Computed values

* In3Al2NP4 (Cm, No. 8): r²SCAN average electron effective mass 0.13 m0
* silver(I) disulfate (P-1, No. 2): r²SCAN (remark: without LO-TO splitting) top zone-centre optical mode 1261 cm^-1
* Pt5Ag (Cmmm): r²SCAN elastic modulus c11 304 GPa, elastic modulus c12 191 GPa, elastic modulus c13 213 GPa, elastic modulus c22 298 GPa, elastic modulus c23 210 GPa, elastic modulus c33 302 GPa
* SrRhPF (P4/nmm): r²SCAN avg. Im ε_inter for λ from 800 to 2500 nm 5.4